Simulation summary

DFT (r2SCAN) run on rhombohedral Ca3Pd2 (10-11) (R-3, rhombohedral), Pd-terminated, with Ca beneath finished: direction-averaged surface stress (tensile positive) = 0.1 N/m
DFT (r2SCAN) run on Magnéli phase V5O9 (10-1), O-terminated, with O, O, O, 2 V and O beneath finished: direction-averaged surface stress (tensile positive) = 0.3 N/m
DFT (r2SCAN) run on orthorhombic MnCoP (210) (Pnma, orthorhombic), P-terminated, with Mn beneath finished: direction-averaged surface stress (tensile positive) = 1.5 N/m
DFT (r2SCAN) run on tetragonal HfAg (001) (P4/nmm, tetragonal), Ag-terminated, with Hf beneath finished: direction-averaged surface stress (tensile positive) = 3.3 N/m
DFT (r2SCAN) run on epsilon1-copper germanide (010) (Pmmn, orthorhombic), terminated by half a layer of Cu, with CuGe beneath finished: direction-averaged surface stress (tensile positive) = 1.1 N/m
DFT (r2SCAN) run on Hf2Cd (I4/mmm), (103) surface, ending in Hf2Cd over Hf2Cd finished: direction-averaged surface stress (tensile positive) = 1.7 N/m
DFT (r2SCAN) run on B19 MoRh (001) (Pmma, orthorhombic), Rh-terminated, with Mo beneath finished: direction-averaged surface stress (tensile positive) = 2.7 N/m
DFT (r2SCAN) run on orthorhombic LaIn2 (101) (Imma, orthorhombic), La-terminated, with 2 In beneath finished: direction-averaged surface stress (tensile positive) = 1.5 N/m
r2SCAN+rVV10 run on orthorhombic La6SnP4 (100) (Cmcm, orthorhombic), La6SnP4-terminated, with La6SnP4 beneath finished: direction-averaged surface stress (tensile positive) = 0.4 N/m
DFT (r2SCAN) run on rock-salt ScAs (Fm-3m), (111) surface, ending in half a plane of Sc over As finished: direction-averaged surface stress (tensile positive) = -1.1 N/m
r2SCAN+U run on orthorhombic MnHfSb2O8 (130) (Cmmm, orthorhombic), terminated by half a layer of Sb, with 2 O beneath finished: direction-averaged surface stress (tensile positive) = 2.5 N/m
DFT (r2SCAN) run on alpha-zinc diphosphide (103), P-terminated, with Zn beneath finished: direction-averaged surface stress (tensile positive) = 0.0 N/m
r2SCAN+rVV10 run on SrCaZnSb2 (Cmc21), (010) surface, ending in Sr over Sb finished: direction-averaged surface stress (tensile positive) = 0.4 N/m
DFT (r2SCAN) run on cubic LaTi2Al20 (110) (Fd-3m, cubic), terminated by 1.5 Al (out of 5 Al), with half a layer of TiAl, 2 Al, 3.5 Al (out of 5 Al) and LaTiAl5 beneath finished: direction-averaged surface stress (tensile positive) = 1.5 N/m
DFT (r2SCAN) run on cubic La2Rh6B (110) (Fm-3m, cubic), terminated by half a layer of Rh, with La2Rh2B beneath finished: direction-averaged surface stress (tensile positive) = 1.8 N/m
DFT (r2SCAN) run on YRhGe2 (Immm), (103) surface, ending in YGe2 over 2 Ge finished: direction-averaged surface stress (tensile positive) = 1.7 N/m